BiSbO4 (I41/amd) by WC (remark: doubtful: it includes the strain energy of another functional's geometry) -> formation energy per atom -1.2 eV/atom
GaMg (P-6m2), (11-20) slab, slab thickness = 6.3 Å by r²SCAN+SOC (remark: doubtful) -> density of states within about 0.2 eV of the Fermi energy 0.409 states/eV per atom
CaCoF5 (P21/c) by r²SCAN+U -> MFA critical temperature Tc 141 K, asymptotic Curie temperature -145 K, width of the magnon spectrum 18 meV, max. magnon speed 10 km/s, smallest spin wave velocity 0.81 km/s
MnIrPt6 (C2/m) by r²SCAN -> intraband plasma frequency 2.98 eV, Fermi velocity vF (rms) 2.22 ×10⁵ m/s, figure of merit ρ0λ 13.9 ×10⁻¹⁶ Ω m², plasma frequency along the direction where it is lowest 2.62 eV, largest intraband plasma frequency 3.22 eV, resistivity × MFP along the best axis 11.9 ×10⁻¹⁶ Ω m²
LiCrBr4, neutral Cr vacancy in a sheet, 36-atom cell by r²SCAN+rVV10 -> net spin magnetisation per cell 12 μ_B, largest atomic spin magnetic moment 2.961 μ_B
AgS4VZn (I-4) by PBEsol+U -> electron effective mass m* 0.53 mₑ
delafossite silver aluminium oxide (R-3m) by HSE06+BSE -> ground-state direct-exciton binding energy 0.414 eV, lowest bright exciton energy 3.911 eV, index of refraction at 589 nm (excitons included) 2.471
modified pyrochlore F6Fe2Rb by r²SCAN+U -> calculated minimum direct energy gap 0.89 eV
Sn(100) on Al2O3(0001) (corundum structure) by r²SCAN+rVV10 -> interfacial distance 2.46 angstrom
Cd0.371Mg0.629Te (F-43m), random alloy by r²SCAN+rVV10 -> ΔH_mix 2.0 meV/atom, mixing enthalpy interaction parameter 0.017 eV per shared site, volumetric mass density 4.53 g/cm3, relative volume deviation from Vegard's law -0.1 %
Cl6RbSnV (P312) by r²SCAN+U+rVV10 -> mean Rb Bader volume 28.6 Å^3, mean Sn Bader volume 22.2 Å^3, mean V Bader volume 9.5 Å^3, mean Cl Bader volume 33.4 Å^3
Cu6NbTe8V (P-42m), Mg_{Cu}, Wyckoff 2f, x = 0.5, y = 0, z = 0.5 by r²SCAN+rVV10 with HSE06 band edges -> zero-phonon transition energy for hole capture by the q = -1 defect 0.85 eV, lattice reorganization energy λ (h⁺ capture, initial q = -1) 0.05 eV, luminescence band maximum for radiative capture of a hole by the defect with charge -1 0.80 eV, 300 K emission peak width (FWHM) for capture of a VBM hole by the -1 charge state 0.12 eV
NaSb2F7·H2O (P21/c) by r²SCAN -> hole effective mass along a direction 18° from [101] 2.0 mₑ, effective mass of holes in the b direction 3.3 mₑ, hole effective mass along a direction 29° from [10−1] 14 mₑ
InLa2N (Cmcm), (130) slab by r²SCAN -> surface energy per unit area 0.8 J m-2
AuNbTa (P4/nmm) by r²SCAN -> ρλ product along [001] 14.26 10⁻¹⁶ Ω m²
In2Al2P3As (P-4m2) by GGA-PBEsol -> average volume per atom 23 Å^3/atom
Cs7SbH2Br2 (Imm2) by r²SCAN+rVV10 -> energy spacing of the two uppermost valence bands 0.25 eV
Hf2S5TaTe (P3m1), (0001) biaxial strain, ε = -0.8% by HSE06+D3(BJ) -> calculated energy gap 0.0 eV
GaI4V (P2/m) by r²SCAN+U+rVV10 -> formation energy per atom -0.6 eV/atom
Hf2Si (dihafnium silicide) (I4/mcm), uniaxial strain ε = +1% along [110] by r²SCAN+SOC -> density of states within about 0.2 eV of the Fermi energy 0.337 states/eV per atom, strain energy per atom 1.378 meV/atom, axial stress under uniaxial loading (tensile positive) 2.386 GPa
NbNiO6Sr2 (I4/m) by r²SCAN+U -> mass loss as O2 in the first decomposition step 1.9 %
K2O2Sn (P212121) by r²SCAN -> incompressibility 25 GPa
chalcopyrite Sb2SiZn, O_{Sb} by r²SCAN+rVV10 with HSE06 band edges (remark: further charges may be stable) -> zero-phonon transition energy for hole capture by the q = 0 defect 0.63 eV, lattice reorganization energy λ (h⁺ capture, initial q = 0) 0.31 eV, mean phonon energy ħω for hole capture at q = 0 24 meV, lower-bound Huang-Rhys factor for capture of a hole by the defect with charge 0 12.8, crossing-point barrier for nonradiative multiphonon hole capture by the center in charge state 0 0.08 eV, luminescence band maximum for radiative capture of a hole by the defect with charge 0 0.32 eV
Co4ScZn (F-43m) by GGA-PBEsol -> single-crystal elastic constant C44 72.10 GPa, largest atomic spin magnetic moment 1.221 μ_B, Poisson's ratio (Voigt–Reuss–Hill average) 0.341, polycrystalline P-wave velocity 5.540 km/s, transverse elastic wave velocity in the polycrystal 2.724 km/s, θD from elastic constants 394.3 K